HfSnSi2O8 in Cmmm / PET-MAD-S 1.6+D3(BJ) (machine-learned potential) / unit cell volume (24 atoms) 238.2 Å³
Ta₂FeCu in No. 123 / HSE06 / unit-cell volume (4 atoms) 59.56 Å³
KCd₂InTeSe₃ in No. 8 / MACE-MPA-0 (machine-learned potential) / cell volume V (Z = 2) 544.4 Å³
K₃TaS₄ in No. 215 / r2SCAN+rVV10 / unit cell volume (Z = 1) 460.6 Å³
Ca7Zn24PdO32 in P1 / B3LYP / unit-cell volume (64 atoms) 860.8 Å³
ScPO₄ in No. 180 / r2SCAN / conventional cell volume 321.1 Å³ / number of atoms in the cell 18 / volume per atom 17.84 Å³
GePbCSn in No. 160 / PET-OMAD-S (machine-learned potential) / unit-cell volume (hexagonal axes) 265.1 Å³ / number of formula units Z 3 / volume per atom 22.10 Å³
AgAlSSe in I212121 / SG4 / unit cell volume (Z = 4) 354.5 Å³
SrNi₂Si₂ in No. 63 / r2SCAN / cell volume V 360.2 Å³ / number of formula units Z 4 / volume per atom 18.01 Å³
GeO₂ in No. 194 / PET-OMat-S (machine-learned potential) / unit-cell volume (12 atoms) 254.8 Å³
B₆P in No. 166 / r2SCAN+rVV10 / cell volume (hexagonal axes) 365.4 Å³ / number of atoms in the cell 42
TaNb₆P₇ in No. 187 / PET-MAD-S 1.6 (machine-learned potential) / cell volume 223.0 Å³ / number of atoms in the cell 14